Simulation summary

Within DFT-PBE, LiPdSn2Bi2 (F222) is found to have a total magnetic moment of 0.00 μB per formula unit.